Calculated properties

At the DFT (r2SCAN) level, Sr₃RhCmO₆ in R3̄c shows an energy above hull of 0.0 meV/atom, a cohesive energy of 5.60 eV/atom, a density of 7.36 g/cm³, a net moment of 0.00 μB per formula unit and a formation energy with spin-orbit coupling of -2.717 eV/atom. At the r²SCAN+rVV10 level, Rb3 S6 Sc2 U1 in C2/m shows an energy above hull of 13 meV/atom, a cohesive energy of 4.87 eV/atom, a density of 4.21 g/cm³ and a formation energy with spin-orbit coupling of -1.913 eV/atom. At the DFT (r2SCAN) level, Al1 Fe1 H6 Li1 in P6₃ shows an energy above hull of 0.0 meV/atom, a cohesive energy of 2.88 eV/atom and a density of 2.28 g/cm³. According to r²SCAN+rVV10, Cs4PbCl6 in R-3c has an energy above hull of 0.0 meV/atom, a cohesive energy of 3.39 eV/atom, a density of 3.89 g/cm³ and a formation energy with spin-orbit coupling of -2.086 eV/atom. At the DFT (r2SCAN) level, O12 Pb1 Rb2 W3 in R3̄m shows an energy above hull of 36 meV/atom, a cohesive energy of 5.58 eV/atom, a density of 6.56 g/cm³ and a formation energy with spin-orbit coupling of -2.098 eV/atom. At the r²SCAN+U level, LaCeTi2O6 in Pmn21 shows an energy above hull of 1 meV/atom and a density of 6.23 g/cm³. At the DFT (r2SCAN) level, Cs2 F6 Tl2 Zn1 in C2/m shows an energy above hull of 78 meV/atom, a cohesive energy of 3.53 eV/atom, a density of 5.52 g/cm³ and a formation energy with spin-orbit coupling of -2.383 eV/atom. At the DFT (r2SCAN) level, Cd1 P2 in Pna2₁ shows an energy above hull of 0.0 meV/atom, a cohesive energy of 2.82 eV/atom and a density of 4.13 g/cm³. When it is measured, the density is 4.19 g/cm³ (α, single crystal, directly measured density). According to r²SCAN+U, Fe2 O24 P6 Ti3 W1 in P1 has an energy above hull of 22 meV/atom and a density of 3.73 g/cm³. According to DFT (r2SCAN), RuOF2 in P21/c has an energy above hull of 55 meV/atom, a cohesive energy of 4.33 eV/atom and a density of 5.00 g/cm³. According to r²SCAN+rVV10, Ca3SmSb3 in Cc (remark: 4f levels left out) has an energy above hull of 0.0 meV/atom, a density of 5.05 g/cm³ and a formation energy with spin-orbit coupling of -1.300 eV/atom. At the r²SCAN+rVV10 level, C₁₆H₁₆CuN₄O₈ in P1̄ shows an energy above hull of 219 meV/atom, a cohesive energy of 4.98 eV/atom and a density of 1.87 g/cm³. At the DFT (r2SCAN) level, C6 Cs2 Fe1 N6 Na1 in P2₁/c shows an energy above hull of 95 meV/atom, a cohesive energy of 5.29 eV/atom and a density of 2.65 g/cm³. According to DFT (r2SCAN), Li1 S1 Se1 Ta1 in P6₃mc has an energy above hull of 8 meV/atom, a cohesive energy of 5.04 eV/atom, a density of 7.37 g/cm³ and a formation energy with spin-orbit coupling of -1.283 eV/atom. At the r²SCAN+rVV10 level, C₁₁H₁₅ClN₄ in P2₁ shows an energy above hull of 210 meV/atom, a cohesive energy of 4.62 eV/atom and a density of 1.35 g/cm³. According to DFT (r2SCAN), Nowotny–Juza LiZnP has an energy above hull of 0.0 meV/atom, a cohesive energy of 2.80 eV/atom and a density of 3.69 g/cm³. At the DFT (r2SCAN) level, Cs5 F9 Pa1 in Cmc2₁ shows an energy above hull of 0.0 meV/atom, a cohesive energy of 4.56 eV/atom, a density of 5.13 g/cm³ and a formation energy with spin-orbit coupling of -3.382 eV/atom. According to r²SCAN+rVV10, At1 Bi6 O12 in R3̄ has an energy above hull of 42 meV/atom, a density of 9.10 g/cm³ and a formation energy with spin-orbit coupling of -0.957 eV/atom. At the r²SCAN+U level, Ca1 F4 Ni1 in C2/c shows an energy above hull of 48 meV/atom and a density of 3.90 g/cm³. At the r²SCAN+rVV10 level, Rb2ZnSeS in P21/m shows an energy above hull of 109 meV/atom, a cohesive energy of 2.96 eV/atom and a density of 3.57 g/cm³. At the DFT (r2SCAN) level, Cs2 F6 Ir1 Tl1 in Fm3̄m shows an energy above hull of 22 meV/atom, a cohesive energy of 3.89 eV/atom, a density of 6.44 g/cm³ and a formation energy with spin-orbit coupling of -2.295 eV/atom. At the DFT (r2SCAN) level, NaCdAlF6 in Pnma shows an energy above hull of 0.0 meV/atom, a cohesive energy of 4.47 eV/atom and a density of 4.09 g/cm³. According to r²SCAN+rVV10, C8H12N2O4 in P-1 has an energy above hull of 180 meV/atom, a cohesive energy of 4.66 eV/atom and a density of 1.45 g/cm³. At the DFT (r2SCAN) level, Ca1 Cu1 F8 Hg2 in P1̄ shows an energy above hull of 37 meV/atom, a cohesive energy of 3.46 eV/atom, a density of 6.69 g/cm³ and a formation energy with spin-orbit coupling of -2.289 eV/atom.